We ran r2SCAN+rVV10 with HSE06 band edges on the Te vacancy in ordered CuAlTe₁.₅S₀.₅ (space group No. 5) (2a site at x = 0, y = 0.73, z = 0, growth conditions giving the lowest defect formation energy) (remark: further charges may be stable) and found that its formation energy (charge +2, Fermi level at VBM) is 1.83 eV, its formation energy (charge +1, Fermi level at VBM) is 2.95 eV, its formation energy (charge 0, Fermi level at VBM) is 2.79 eV, its formation energy (charge -1, Fermi level at VBM) is 3.94 eV, its formation energy (charge -2, Fermi level at VBM) is 5.58 eV and its formation energy (charge -3, Fermi level at VBM) is 8.05 eV.
We ran hybrid DFT (HSE06) on CsNi(SeO₄)₂ (space group No. 148) and found that its calculated energy gap is 2.26 eV.